We ran HSE06 on Se replacing Si at the interface between C49-TiSi2(131) and Si(111) (1.3·10¹⁴ at./cm²) (remark: a nearly equal site gives another shift; an idealized interface; the same calculation in r2SCAN failed its lab check) and found that its n-SBH shift relative to the undoped interface is -0.47 eV.
When substitutional N on the Si site at the NiSi(100)/Si(111) interface (1.3·10¹⁴ at./cm²) is calculated with HSE06 (remark: another sort of site lies lower; a coarse k-mesh; an idealized interface; the same calculation in r2SCAN failed its lab check), the n-SBH shift relative to the undoped interface is -0.04 eV.